Task: estimate the WC result for rhombohedral AuNiO2 (space group R-3m, rhombohedral).
Answer: cell volume (hexagonal axes, 12 atoms) 135.1 Å³

Task: estimate the AM05 result for rhombohedral BaBi2Al2O7 (space group R32, rhombohedral).
Answer: cell volume (hexagonal axes) 652.3 Å³ and number of formula units Z 3

Task: estimate the DFT-r2SCAN result for monoclinic InNb3O9 (space group Cc, monoclinic).
Answer: cell volume (52 atoms) 641.2 Å³

Task: estimate the r2SCAN+rVV10 result for orthorhombic LiBa2Al(CN2)4 (space group P212121, orthorhombic).
Answer: cell volume (Z = 4) 947.2 Å³

Task: estimate the DFT-r2SCAN result for Ca6PbSiO2 (space group Fm-3m).
Answer: cell volume 864.8 Å³, number of formula units Z 4 and volume per atom 21.62 Å³

Task: estimate the rSCAN result for AuSn2 (space group Fm-3m).
Answer: cell volume (12 atoms) 305.7 Å³

Q: What does DFT-PBE give for chalcopyrite BeSiP2?
A: The cell volume (16 atoms) is 269.4 Å³ and the volume per atom is 16.84 Å³.

Q: What does SevenNet-l3i5 (machine-learned potential) give for orthorhombic LaIrIn2 (space group Cmcm, orthorhombic)?
A: The cell volume (Z = 4) is 380.9 Å³.

Q: What does DFT-PBE give for monoclinic ordered PdNiGe0.5Si1.5 (space group Pm, monoclinic)?
A: The cell volume (8 atoms) is 112.7 Å³.

Q: What does DFT-r2SCAN give for monoclinic NaHoTi2O6 (space group Pm, monoclinic)?
A: The cell volume is 218.4 Å³, the number of formula units Z is 2 and the volume per atom is 10.92 Å³.

Q: What does DFT-r2SCAN give for cubic Re2Co21B6 (space group Fm-3m, cubic)?
A: The cell volume (Z = 4) is 1118 Å³.

Task: estimate the rVV10 result for tetragonal Co5SbTe2 (space group I4/mmm, tetragonal).
Answer: cell volume (16 atoms) 280.5 Å³

Task: estimate the DFT-r2SCAN result for monoclinic Fe5O8 (space group C2/m, monoclinic).
Answer: cell volume 271.2 Å³ and number of formula units Z 2

Task: estimate the MACE-MPA-0 (machine-learned potential) result for rhombohedral CaScSe2 (space group R-3m, rhombohedral).
Answer: cell volume (hexagonal axes, Z = 3) 277.5 Å³

Task: estimate the DFT-r2SCAN result for trigonal HoNiPb5 (space group P3, trigonal).
Answer: cell volume 1576 Å³ and number of formula units Z 8

Q: What does DFT-r2SCAN give for monoclinic ZrTiC (space group C2/m, monoclinic)?
A: The cell volume is 182.9 Å³ and the number of atoms in the cell is 12.